At the r2SCAN+rVV10 level, SrCuScTe2Se (Cmcm) shows an electron effective mass of 0.57 m_e.

According to DFT-PBEsol, Ru5Rh (Cm) has a shear modulus of 199 GPa and a Young's modulus of 499 GPa.

According to DFT (r2SCAN), BaCu4TiO(PO4)4 (P4212) (at 600 K) has a frequency below which heat is carried (50%) of 52 cm-1 and a frequency below which heat is carried (90%) of 281 cm-1.

At the DFT (r2SCAN) level, Mg4AgAu3 (R-3m) shows a mean Bader basin volume (Mg) of 5.8 Å³, a mean Bader basin volume (Ag) of 25.1 Å³ and a mean Bader basin volume (Au) of 30.9 Å³.

According to DFT (r2SCAN), V3Se4 (C2/m) has a mean phonon frequency of 181 cm-1, a Debye temperature of the mean phonon frequency of 348 K, a widest phonon gap of 0 cm-1, a zero point energy of 33.7 meV/atom and an isochoric specific heat at 298 K of 0.347 J/(g K).

At the DFT (r2SCAN) level, Sc4Zn2GaAl (R-3m) shows a reflectance (450 nm) of 52 %, a reflectance (550 nm) of 55 %, a reflectance (633 nm) of 58 % and a reflectance (650 nm) of 58 %.

According to DFT (r2SCAN), LaRhC2 (Cc) has a mean Bader basin volume (La) of 20.0 Å³, a mean Bader basin volume (Rh) of 18.5 Å³ and a mean Bader basin volume (C) of 11.1 Å³.

At the DFT (r2SCAN) level, Mg2Ag3Ga (Cmmm) shows an interband ε2 (3 eV) of 9.9 and an interband ε2 (5 eV) of 2.1.

At the r2SCAN+rVV10 with HSE06 band edges level, the Cu2SiS3(010)/Si(100) heterojunction shows a valence offset (film less substrate) of -0.26 eV and a conduction offset (film less substrate) of 1.13 eV.

According to hybrid DFT (HSE06), interstitial H in RhTe6I3 (R-3c) (remark: further charges may be stable) has a transition level above valence band (+1/-1) of 1.07 eV and a transition level below conduction band (+1/-1) of 0.36 eV.

According to DFT (r2SCAN), Ir-193 Mossbauer data on LiLu2IrO6 (P21/c) has an isomer shift against Ir metal (Ir) of 0.04 mm/s.

At the DFT (r2SCAN) level, Zn2SnS4 (I-42m) shows a mean on site force constant (Zn) of 106 N/m, a mean on site force constant (Sn) of 235 N/m and a mean on site force constant (S) of 141 N/m.

According to r2SCAN+rVV10, WSi2N4 on GaTe has a binding energy of 15.88 meV/Å², a spacing of 3.638 Å and an interface dipole of -0.111 eV.

At the DFT (r2SCAN) level, RbYbO2 (R-3m) shows an effective density of valence states at 300 K of 1.7e+20 per cm³, a distance to the next valence band of its spin of 0.00 eV and a distance to the valence top of the other spin of 0.48 eV.

At the DFT (r2SCAN) level, LaIrSi (P21/c) shows an electrons per atom (filled shells, La 5d) of 2.0, a band centre from the Fermi level (filled shells, La 5d) of -2.73 eV, an electrons per atom (filled shells, La 4f) of 0.2, a band centre from the Fermi level (filled shells, La 4f) of -2.00 eV, an electrons per atom (filled shells, Ir 5d) of 8.1 and a band centre from the Fermi level (filled shells, Ir 5d) of -3.13 eV.

According to DFT-PBEsol, Sc2Te3 (R-3c) has an elastic constant C44 of 32.77 GPa, a highest zone-centre vibration of the computed cell of 267.1 cm⁻¹, a Poisson's ratio (Hill average) of 0.296, a longitudinal speed of sound in a polycrystal of 3.970 km/s, a transverse speed of sound in a polycrystal of 2.138 km/s and an elastic Debye temperature of 230.8 K.